First-principles data

Task: estimate the r2SCAN with the coupling to phonons result for CaPd5 (P6/mmm).
Answer: Sommerfeld coefficient γ (r2SCAN, SOC-corrected where applicable) 17.67 mJ/(mol K²)

Task: estimate the Eliashberg theory (on r2SCAN's linear response, with PBEsol's spin-orbit correction) result for tetragonal TaMo₂B₂ (P4/mbm).
Answer: Sommerfeld coefficient γ (r2SCAN, SOC-corrected where applicable) 9.53 mJ/(mol K²), anisotropic Eliashberg T_c (r2SCAN, with any spin-orbit correction) 9.9 K, EPC constant λ 0.78, superconducting transition temperature from isotropic Eliashberg theory 9.2 K, relative spread of the superconducting gap over the Fermi surface (r2SCAN, with any SOC correction) 46 % and London magnetic penetration depth of the defect-free crystal 57 nm